| formula | symmetry | case | theory | remark | result | lab value |
|---|---|---|---|---|---|---|
| a-Hf₀.₅₅Ti₀.₃Y₀.₁₅O₁.₉₂₅ | - | - | r2SCAN+rVV10 | a learned potential made the glass | density 7.28 g/cm³ | - |
| Rh5Ga2Ge | Pbam | neutral Ge-on-Ga antisite, 32-atom cell, from the pure elements | r2SCAN+rVV10 | doubtful: it includes the strain energy of another functional's geometry | formation energy 0.25 eV | - |
| hexagonal InO₂Ti₄Zn | P6̄m2 | -2.4% biaxial strain in the (10-10) plane | PBEsol | - | lowest optical phonon at the zone centre (negative if imaginary) 79.95 cm⁻¹ | - |
| monoclinic Cs₂NiSe₄V | C2/c | - | r2SCAN+rVV10 | - | volume 30.6 Å³/atom | - |
| rhombohedral Pb₃S₄Sr | R3̄m | - | an optimally tuned hybrid (PBE-based, with a spin-orbit correction) | - | computed excess of the least direct gap over the band gap, by the optimally tuned hybrid 0.00 eV | - |
| monoclinic Br₈Co₂Np | C2/m | - | r2SCAN+U+rVV10 | - | effective density of valence states at 300 K 1.8e+20 per cm³; distance to the next valence band of its spin 0.11 eV; distance to the valence top of the other spin 0.03 eV | - |
| LaCoIrSi2 | I-4m2 | - | r2SCAN | - | elastic constant (C11) 279 GPa; elastic constant (C12) 105 GPa; elastic constant (C13) 89.3 GPa; elastic constant (C33) 162 GPa; elastic constant (C44) 114 GPa; elastic constant (C66) 121 GPa | - |
| triclinic Ba₃O₉Sb₂Sr | P1̄ | holes | HSE06 + spin-orbit coupling | The holes are so heavy that they may hop rather than move in bands, which the calculation assumes | Seebeck coefficient at 600 K (doping 1e+18 per cm³) 783 μV/K; Seebeck coefficient at 600 K (doping 1e+19 per cm³) 585 μV/K; Seebeck coefficient at 600 K (doping 1e+20 per cm³) 387 μV/K; Seebeck coefficient at 600 K (doping 1e+21 per cm³) 190 μV/K | - |
| rhombohedral NiRh₂Y₄ | R3̄m | - | r2SCAN | - | states at the Fermi level 0.47 per eV per atom | - |
| tetragonal GaLuNa₂S₄ | I4̄ | on the lattice of LuAg2GaS4 | HSE06 | without LO-TO splitting | highest zone-center phonon frequency 380 cm-1 | - |
| tetragonal AlCaPt₂Zn | I4̄m2 | - | r2SCAN | - | bulk modulus 108 GPa | - |
| orthorhombic AsPd₂ | Amm2 | - | r2SCAN | - | interband ε2 (0.5 eV) 31; interband ε2 (0.75 eV) 25; interband ε2 (1 eV) 29; interband ε2 (1.25 eV) 29; interband ε2 (1.5 eV) 29; interband ε2 (2 eV) 17 | - |
| tetragonal CuHf₄Rh | P4/mmm | - | r2SCAN | - | absorption of a small sphere in water (400 to 700 nm) 14 μm²/μm³; absorption of a small sphere in water (700 to 1350 nm) 5.6 μm²/μm³ | - |
| Cs2GeBr5F | I4mm | - | r2SCAN + spin-orbit coupling | - | valence spin splitting 0.00 meV; conduction spin splitting 0.00 meV; conduction spin splitting coefficient α 0.09 eV Å | - |
| orthorhombic CsF₆TiV | Imma | - | r2SCAN+U | - | computed band gap 0.65 eV | - |
| triclinic CaO₃V | P1̄ | (110) surface, outermost layer O, subsurface O and Ca, from the bulk band edges | HSE06 | - | surface electron affinity 2.21 eV | - |
| YP(100)/CaCN₂(011̄2) Schottky contact | - | - | r2SCAN+rVV10 with HSE06 band edges | this method failed a lab check: a barrier's change between two metals on one substrate | electron barrier 2.43 eV; hole barrier 2.42 eV | - |
| orthorhombic Fe₂Li₂Mo₃O₁₂ | Pbcn | - | r2SCAN+U shifted to the HSE06 gap | - | computed onset above band gap 0.04 eV; onset of direct absorption at 10 per μm 4.33 eV; direct absorption at 589 nm 0.00 per μm; efficiency of an ideal solar cell 0.5 μm thick by direct absorption 7.2 % | - |
| Ni2RhZn6 | P-3m1 | - | r2SCAN | - | colour CIELAB (L*) 80; colour CIELAB (a*) -4; colour CIELAB (b*) 10; colour CIELAB (C*) 10 | - |
| monoclinic GeRb₂S₃ | C2/m | - | HSE06 | - | electronic permittivity 3.40; refractive index 1.84; birefringence 0.138; reflectance below the gap 0.088; electronic polarisability 19.1 Å³ per formula unit | - |
| Ca3YO4 | C2/m | - | r2SCAN | - | bulk modulus 127 GPa | - |
| cubic Laves phase lanthanum dialuminide | - | - | BEEF-vdW | - | isotropic shear modulus 47.9 GPa; isotropic Young's modulus 117 GPa; isotropic Poisson's ratio 0.219; elastic constant C11 143 GPa; elastic constant C12 32.3 GPa; elastic constant C13 32.3 GPa | C11 144 GPa |
| datolite-type BGdGeO₅ | - | - | an estimate of Ce³⁺'s light (r2SCAN+U ΔSCF and a learned potential's force constants) | - | estimated Stokes shift of Ce³⁺ 0.23 eV; estimated width of each of Ce³⁺'s two emission bands at 300 K 196 meV | - |
| Sb3GaSe2S2Te2 | Cm | - | PET-OMat-S+D3(BJ) (machine-learned potential) | - | lowest optical phonon at the zone centre (negative if imaginary) 35.38 cm⁻¹ | - |